Ta$_2$AlC MAX phase was studied in PBE+D3, where its unit cell volume (8 atoms) equals 112.6 Å³ and its volume per atom equals 14.07 Å³.

CdHgSTe [R3m] was studied in Stillinger-Weber (force field), where its unit cell volume (hexagonal axes) equals 696.7 Å³ and its number of atoms in the cell equals 24.

Within r2SCAN+rVV10, tetragonal Cd₄TeSeS₂ [I4̄] is found to have a unit cell volume of 448.3 Å³ and a number of atoms in the cell of 16.

Within LDA, HfSiO$_4$ [F$\bar{4}$3m] is found to have a unit cell volume (24 atoms) of 546.4 Å³ and a volume per atom of 22.77 Å³.

NbRh$_2$Cu$_3$Al$_2$ [P3m1] was studied in SevenNet-0 (machine-learned potential), where its unit cell volume equals 117.5 Å³ and its number of atoms in the cell equals 8.

Within PBEsol, Fr$_2$CuCl$_5$ [P4/mmm] is found to have a unit cell volume (8 atoms) of 261.3 Å³.

TiWIrAl$_3$ [Amm2] was studied in GAM, where its unit cell volume equals 177.1 Å³, its number of atoms in the cell equals 12 and its volume per atom equals 14.75 Å³.

Cr$_4$MnFeB$_4$ [P4/m] was studied in PBEsol, where its unit cell volume (Z = 1) equals 85.94 Å³ and its volume per atom equals 8.594 Å³.

Within PBEsol, SrBi3 [Pm-3m] is found to have a unit cell volume of 123.9 Å³ and a number of atoms in the cell of 4.

Within r²SCAN, RaW$_3$P$_3$ [P6$_3$/m] is found to have a unit cell volume of 315.1 Å³ and a number of atoms in the cell of 14.

Within r²SCAN, Li$_2$Gd$_2$InSn [P$\bar{4}$m2] is found to have a unit cell volume (6 atoms) of 147.7 Å³.

NbVW$_2$ [P4/mmm] was studied in LDA, where its unit cell volume (Z = 1) equals 59.90 Å³.